Calculated properties

When Li2HgPdF8 [Cmmm] is calculated with r2SCAN shifted to the HSE06 gap, the refractive index in the long-wavelength limit is 1.70, the ε_inf is 2.90, the n at 589 nm is 1.74, the static electronic birefringence is 0.107, the birefringence value (Δn) at λ = 589 nm is 0.119 and the V-number is 25.